First-principles data

Formula; Symmetry; System; Method; Result
Br2 Si1 Y2; P-3m1; -; r²SCAN+rVV10; mean electron effective mass 0.30 electron masses
famatinite Cu3SbS4; -; +0.8% biaxial strain in the (100) plane; DFT (PBEsol); lowest optical phonon at the zone centre (negative if imaginary) 75.48 cm⁻¹